First-principles data

When tetragonal ordered CsNa<sub>0.5</sub>Li<sub>0.5</sub>Se (P-4m2) is calculated with PBEsol+D3(BJ), the cell volume is 172.0 Å³ and the number of atoms in the cell is 6. We ran revTPSS on DyVO4 (I41/amd) and found that its cell volume (Z = 4) is 321.1 Å³ and its volume per atom is 13.38 Å³.